tetragonal tin dioxide (space group I4/m), temperature: 300
functional: Boltzmann equation in r²SCAN
mean lattice thermal conductivity at 300 K by the Boltzmann equation in r2SCAN: 24.93 W/(m K)
lab value: SnO2 (P42/mnm): thermal conductivity 30.3 W/(m K) (ceramic, 311 K, 98% SnO2, bulk density 6.62 g/cm3)

trigonal calcium mercury fluoride Ca₂HgF₆ (space group P3̄m1), temperature: 300
functional: Boltzmann equation in r²SCAN+rVV10
mean lattice thermal conductivity at 300 K by the Boltzmann equation in r2SCAN: 3.55 W/(m K)

La2GeI2 (space group P-3m1), temperature: 300
functional: Boltzmann equation in r²SCAN+D4
mean lattice thermal conductivity at 300 K by the Boltzmann equation in r2SCAN: 3.37 W/(m K)

orthorhombic bismuth scandium sulfide BiScS₃ (space group Pnma), temperature: 300
functional: Boltzmann equation in r²SCAN
mean lattice thermal conductivity at 300 K by the Boltzmann equation in r2SCAN: 1.20 W/(m K)
lattice thermal conductivity in its worst direction at 300 K by the Boltzmann equation in r2SCAN: 1.13 W/(m K)
ratio of the best direction's lattice thermal conductivity to the worst's at 300 K by the Boltzmann equation in r2SCAN: 1.10

rhombohedral yttrium indium telluride YInTe₃ (space group R3m), temperature: 300
functional: Boltzmann equation in r²SCAN+rVV10
mean lattice thermal conductivity at 300 K by the Boltzmann equation in r2SCAN: 3.62 W/(m K)
lattice thermal conductivity in its worst direction at 300 K by the Boltzmann equation in r2SCAN: 0.98 W/(m K)
share of the lattice thermal conductivity that is tunnelling between modes at 300 K by the Boltzmann equation in r2SCAN: 1 %

2H-cuprous aluminate, temperature: 300
functional: Boltzmann equation in r²SCAN
mean lattice thermal conductivity at 300 K by the Boltzmann equation in r2SCAN: 63.83 W/(m K)
lab value: CuAlO2 (delafossite, R-3m): thermal conductivity 3.5 W/(m K) (298 K, bulk material)

trigonal Th₅CuPO₉ (space group P3̄m1), temperature: 300
functional: Boltzmann equation in r²SCAN
mean lattice thermal conductivity at 300 K by the Boltzmann equation in r2SCAN: 7.73 W/(m K)
mean width of the phonons, as a share of their frequency, in r2SCAN at 300 K: 1.9 %
share of the lattice thermal conductivity that is tunnelling between modes at 300 K by the Boltzmann equation in r2SCAN: 16 %

SmOAt (space group P4/nmm), temperature: 300
functional: Boltzmann equation in r²SCAN+rVV10
mean lattice thermal conductivity at 300 K by the Boltzmann equation in r2SCAN: 4.85 W/(m K)
lattice thermal conductivity in its worst direction at 300 K by the Boltzmann equation in r2SCAN: 0.86 W/(m K)
ratio of the lattice thermal conductivity in r2SCAN with dispersion forces at 300 K in the best direction to that in the worst: 7.9
mean width of the phonons, as a share of their frequency, in r2SCAN with dispersion forces at 300 K: 1.4 %
share of the lattice thermal conductivity that is tunnelling between modes at 300 K by the Boltzmann equation in r2SCAN: 1 %